First-principles data

AlNiZr2 in #2 by r²SCAN → per-atom electron population of the occupied Zr(4d) states 3.1, occupied Zr 4d band center relative to the Fermi level -1.81 eV, per-atom electron population of the occupied Ni(3d) states 8.8, occupied Ni 3d band center relative to the Fermi level -2.45 eV, per-atom electron population of the occupied Al(3p) states 2.4, occupied Al 3p band center relative to the Fermi level -2.53 eV
Ca6Sr12Ba in #148 by r²SCAN → per-atom electron population of the occupied Ba(5p) states 6.0, occupied Ba 5p band center relative to the Fermi level -14.61 eV
InAu2Ca2 in #127 by r²SCAN → per-atom electron population of the occupied Au(5d) states 9.8, occupied Au 5d band center relative to the Fermi level -4.82 eV, per-atom electron population of the occupied In(5s) states 1.6, occupied In 5s band center relative to the Fermi level -5.22 eV, per-atom electron population of the occupied In(5p) states 2.8, occupied In 5p band center relative to the Fermi level -2.04 eV
GaY8Ge5 in #82 by r²SCAN → per-atom electron population of the occupied Y(4d) states 1.9, occupied Y 4d band center relative to the Fermi level -1.76 eV, per-atom electron population of the occupied Ga(4s) states 1.2, occupied Ga 4s band center relative to the Fermi level -5.85 eV, per-atom electron population of the occupied Ga(4p) states 2.5, occupied Ga 4p band center relative to the Fermi level -1.01 eV
IrFe in #12 by r²SCAN → per-atom electron population of the occupied Fe(3d) states 6.5, occupied Fe 3d band center relative to the Fermi level -3.53 eV, per-atom electron population of the occupied Ir(5d) states 8.0, occupied Ir 5d band center relative to the Fermi level -3.78 eV
BiCaSrSbO6 in #16 by r²SCAN → per-atom electron population of the occupied Sb(5p) states 1.1, antimony 5p band centre (filled states only, valence band top at zero) -5.09 eV, per-atom electron population of the occupied O(2p) states 5.2, oxygen 2p band centre (filled states only, valence band top at zero) -2.86 eV
CrAl19O30 in #1 by r2SCAN+U → per-atom electron population of the occupied Al(3p) states 0.7, aluminum 3p band centre (filled states only, valence band top at zero) -4.77 eV, per-atom electron population of the occupied Cr(3d) states 4.1, chromium 3d band centre (filled states only, valence band top at zero) -1.90 eV, per-atom electron population of the occupied O(2p) states 5.2, oxygen 2p band centre (filled states only, valence band top at zero) -3.54 eV
Au5Ba6P in #71 by r²SCAN → per-atom electron population of the occupied Ba(5p) states 6.0, occupied Ba 5p band center relative to the Fermi level -14.28 eV, per-atom electron population of the occupied Au(5d) states 9.9, occupied Au 5d band center relative to the Fermi level -4.54 eV, per-atom electron population of the occupied P(3p) states 4.9, occupied P 3p band center relative to the Fermi level -1.82 eV
Y3As2 in #164 by r2SCAN+rVV10 → per-atom electron population of the occupied Y(4d) states 2.0, per-atom electron population of the occupied As(4s) states 1.5, occupied As 4s band center relative to the Fermi level -11.05 eV, per-atom electron population of the occupied As(4p) states 3.9, occupied As 4p band center relative to the Fermi level -3.04 eV
IrRuLuBa3O9 in #186 by r²SCAN → per-atom electron population of the occupied Ru(4d) states 5.6, ruthenium 4d band centre (filled states only, valence band top at zero) -4.86 eV, per-atom electron population of the occupied Ir(5d) states 6.6, iridium 5d band centre (filled states only, valence band top at zero) -3.86 eV, per-atom electron population of the occupied O(2p) states 5.0, oxygen 2p band centre (filled states only, valence band top at zero) -3.61 eV
RbSbBr6 in C2/c by r2SCAN+rVV10 → per-atom electron population of the occupied Rb(4p) states 6.0, rubidium 4p band centre (filled states only, valence band top at zero) -9.30 eV, per-atom electron population of the occupied Sb(5s) states 1.4, antimony 5s band centre (filled states only, valence band top at zero) -9.79 eV, per-atom electron population of the occupied Sb(5p) states 2.4, per-atom electron population of the occupied Br(4p) states 5.3
Y8NSe4S3 in R-3m by r²SCAN → per-atom electron population of the occupied S(3p) states 4.6, occupied S 3p band center relative to the Fermi level -5.70 eV